First-principles data

Task: estimate the DFT (PBEsol) result for Hf2 N1 Zn1 [R-3m].
Answer: lowest optical phonon at the zone centre (negative if imaginary) 116.4 cm⁻¹, resistivity from phonons at 300 K (in the basal plane) 22.78 μΩ cm, resistivity from phonons at 300 K (along c) 33.87 μΩ cm, electron-phonon coupling constant λ 0.414 and electrons' mean free path at 300 K 6.151 nm

Task: estimate the DFT (r2SCAN) result for Hf3Pt3Ge2C [I-4m2].
Answer: lowest optical phonon at the zone centre (negative if imaginary) 51.53 cm⁻¹

Task: estimate the PET-OMat-S+D3(BJ) (machine-learned potential) result for SnGeSSe3 [P3m1].
Answer: lowest optical phonon at the zone centre (negative if imaginary) 27.09 cm⁻¹

Task: estimate the PET-OMAD-S+D3(BJ) (machine-learned potential) result for tricarbon disulfide (C3S2) [Cmce] (at 1 GPa) (remark: doubtful: it relaxed to a cell whose proportions differ from the given one's by over 8%).
Answer: lowest optical phonon at the zone centre (negative if imaginary) 45.46 cm⁻¹

Task: estimate the PET-MAD-S 1.6 (machine-learned potential) result for CaRu2Ga3 [P6/mmm].
Answer: lowest optical phonon at the zone centre (negative if imaginary) 113.4 cm⁻¹

Q: What does PET-OMat-S (machine-learned potential) give for kesterite-type Cu2ZnGeTe4 (+1% biaxial strain in the (110) plane)?
A: The lowest optical phonon at the zone centre (negative if imaginary) is 52.99 cm⁻¹.

Q: What does HISS give for Al1 Zr2 [I4/mcm] (on the lattice of Zr2Si)?
A: The lowest optical phonon at the zone centre (negative if imaginary) is 136.0 cm⁻¹.

Task: estimate the PET-MAD-S 1.6 (machine-learned potential) result for Ba2 Ca1 Sr1 [P4mm].
Answer: lowest optical phonon at the zone centre (negative if imaginary) 56.46 cm⁻¹